Computed values

With MACE-MPA-0 (machine-learned potential), we obtain for Ti2GeO6 [C2] a unit cell volume (Z = 2) of 327.2 Å³. Calculations on Ga2CuTa [P4/mmm] with r2SCAN yield a conventional cell volume of 58.24 Å³ and a number of atoms in the cell of 4. Calculations on Ga4Cd3ZnMg4 [P-43m] with r2SCAN yield a volume of the unit cell (12 atoms) of 255.5 Å³ and a volume per atom of 21.29 Å³. With r²SCAN+U, we obtain for VAgCaO4 [Fdd2] a volume of the conventional unit cell (56 atoms) of 788.5 Å³ and a volume per atom of 14.08 Å³. Calculations on Ge2Ga2Te5 [Cm] with PET-OMat-S (machine-learned potential) yield a cell volume V of 526.5 Å³ and a number of atoms in the cell of 18. Calculations on Cs3Fe4P4O16 [P1] with r2SCAN yield a cell volume of 466.8 Å³ and a number of atoms in the cell of 27. Calculations on C13H9AgN4O3 [Cc] with r²SCAN+rVV10 yield a conventional cell volume (Z = 4) of 1170 Å³. Calculations on ZnCu2Au [I4/mmm] with r2SCAN yield a cell volume V of 108.5 Å³, a number of atoms in the cell of 8 and a volume per atom of 13.56 Å³. Calculations on ZnMn8Ta3 [P3m1] with MACE-MPA-0 (machine-learned potential) yield a cell volume (Z = 1) of 154.2 Å³ and a volume per atom of 12.85 Å³. Calculations on Cu2Ni2Co [C2] with EAM (force field) yield a cell volume V (10 atoms) of 112.9 Å³. With r2SCAN, we obtain for Li6AsPO8 [P23] a unit cell volume of 157.2 Å³ and a number of atoms in the cell of 16. With r2SCAN, we obtain for neodymium dioxymonocyanamide (Nd2O2(CN2)) [P-3m1] a cell volume V of 109.9 Å³ and a number of atoms in the cell of 7. With r2SCAN, we obtain for Rh2Sc3Si4 [Pnma] a volume of the unit cell (Z = 4) of 586.1 Å³ and a volume per atom of 16.28 Å³. Calculations on Sn6Fe6Lu [P6/mmm] with r2SCAN yield a unit cell volume of 225.2 Å³ and a number of atoms in the cell of 13. With r²SCAN+rVV10, we obtain for C18H15NO3 [P-1] a volume of the conventional unit cell of 660.1 Å³ and a number of formula units Z of 2. Calculations on RhLa3S2 [I4/mmm] with TM yield a cell volume V (Z = 2) of 305.7 Å³. Calculations on ZnGeN2H6S6 [I2_12_12_1] with HSE06 yield a volume of the unit cell of 1807 Å³, a number of atoms in the cell of 64 and a volume per atom of 28.23 Å³. With r2SCAN, we obtain for Pt6FeCr [P4/mmm] a unit cell volume (Z = 1) of 118.1 Å³. Calculations on Zn3BeS4 [P-4m2] with PET-OMAD-S (machine-learned potential) yield a cell volume (Z = 1) of 143.0 Å³ and a volume per atom of 17.88 Å³. With r2SCAN, we obtain for Co3Ta [Fmmm] a cell volume V (16 atoms) of 193.7 Å³. With PBE, we obtain for CuCo2O4 [Fd-3m] a unit cell volume of 536.2 Å³, a number of formula units Z of 8 and a volume per atom of 9.575 Å³. Calculations on Sn2HgMgP4 [I-4] with r²SCAN+rVV10 yield a unit cell volume (16 atoms) of 399.0 Å³. With HSE06, we obtain for Fe4AsP [Imma] (remark: not the ground state; doubtful: it relaxed to a cell whose proportions differ from the given one's by over 8%) a unit cell volume of 335.8 Å³, a number of atoms in the cell of 24 and a volume per atom of 13.99 Å³. With r²SCAN+rVV10, we obtain for CdZnTe2 [P3m1] a unit-cell volume of 275.7 Å³ and a number of formula units Z of 2.